Simulation summary

DFT-r2SCAN run on Ti3B8O6N8 (P-3) finished: unit cell volume = 509.5 Å³, number of formula units Z = 2
PET-OMAD-S (machine-learned potential) run on PtNiAl2 (Fm-3m) finished: unit cell volume (Z = 4) = 209.7 Å³, volume per atom = 13.11 Å³
MACE-MPA-0 (machine-learned potential) run on Zr3Ni4Zn2 (C2/m) finished: unit cell volume = 279.5 Å³, number of atoms in the cell = 18
DFT (LDA) run on PbSi3C2Ge2 (P3m1) finished: unit cell volume = 127.5 Å³, number of formula units Z = 1
DFT-r2SCAN run on Cm6NiSb2 (Immm) finished: unit cell volume (36 atoms) = 1009 Å³, volume per atom = 28.02 Å³
r²SCAN+D4 run on AgBiS2 (P63/mmc) finished: unit cell volume (8 atoms) = 181.2 Å³, volume per atom = 22.65 Å³
MS1 run on TaAgCu4 (F-43m) finished: unit cell volume (Z = 4) = 310.4 Å³, volume per atom = 12.93 Å³
DFT-PBEsol run on Cs3CuCoO5 (C2/m) finished: unit cell volume = 913.6 Å³, number of formula units Z = 4
DFT-r2SCAN run on Ag2TaNbO6 (P21) finished: unit cell volume = 243.6 Å³, number of formula units Z = 2
MACE-MPA-0 (machine-learned potential) run on CSi3 (P3m1) finished: unit cell volume = 58.31 Å³, number of formula units Z = 1, volume per atom = 14.58 Å³
DFT-PBEsol run on Au4Sn5 (R3m) finished: unit cell volume (hexagonal axes) = 626.7 Å³, number of formula units Z = 3, volume per atom = 23.21 Å³
MACE-MPA-0 (machine-learned potential) run on Ru2NiGa2 (I4mm) finished: unit cell volume = 132.8 Å³, number of formula units Z = 2
DFT-r2SCAN run on CuNiCr4Se8 (F-43m) finished: unit cell volume (Z = 4) = 1113 Å³
MACE-MPA-0 (machine-learned potential) run on rock-salt SnSe finished: unit cell volume (Z = 4) = 221.0 Å³
DFT-r2SCAN run on Nb2FeAu (P4/mmm) finished: unit cell volume = 64.36 Å³, number of atoms in the cell = 4
MACE-MPA-0+D3(BJ) (machine-learned potential) run on ordered SrZr0.5Ti0.5O3 (I4/m) finished: unit cell volume (20 atoms) = 261.2 Å³
BEEF-vdW run on Sc3Ru4Sb (R-3m) finished: unit cell volume (hexagonal axes) = 397.9 Å³, number of atoms in the cell = 24
BLYP run on ordered Ba0.5Ca0.5 (P4/mmm) finished: unit cell volume (2 atoms) = 102.5 Å³
DFT-r2SCAN run on HfCo4Ag (F-43m) finished: unit cell volume = 318.5 Å³, number of atoms in the cell = 24
DFT-r2SCAN run on CaF2 (P42/mnm) finished: unit cell volume = 95.04 Å³, number of atoms in the cell = 6
r²SCAN+rVV10 run on Fe2PdS4 (Cmmm) finished: unit cell volume = 486.4 Å³, number of atoms in the cell = 28
r²SCAN+U+rVV10 run on NiCl2·2H2O (C2/m) finished: unit cell volume = 207.0 Å³, number of formula units Z = 2
DFT-HSE06 run on ZrPt2In (P42/mmc) finished: unit cell volume (16 atoms) = 294.5 Å³
r²SCAN+rVV10 run on Sc2ZrN2 (Immm) finished: unit cell volume = 140.9 Å³, number of formula units Z = 2, volume per atom = 14.09 Å³
DFT-r2SCAN run on CdIn2F8 (C2/m) finished: unit cell volume (Z = 2) = 313.1 Å³
DFT-PBEsol run on Mg6STeSe4 (C2/m) finished: unit cell volume = 495.7 Å³, number of formula units Z = 2
DFT-r2SCAN run on Sc4CoGe8 (Pmm2) finished: unit cell volume (13 atoms) = 230.6 Å³, volume per atom = 17.74 Å³
DFT-PBEsol run on Y12AlSn3 (P4/mmm) finished: unit cell volume = 426.4 Å³, number of formula units Z = 1, volume per atom = 26.65 Å³
r²SCAN+rVV10 run on Zn3Se2S (Cmc21) finished: unit cell volume (24 atoms) = 512.9 Å³
DFT-r2SCAN run on Sr5Cu2Zn5 (C2/m) finished: unit cell volume (Z = 2) = 657.1 Å³
OFR2 run on V2Nb2CN (P3m1) finished: unit cell volume (6 atoms) = 73.09 Å³
DFT-r2SCAN run on Ho3Cu2Si4 (P-62m) finished: unit cell volume (Z = 1) = 165.2 Å³, volume per atom = 18.36 Å³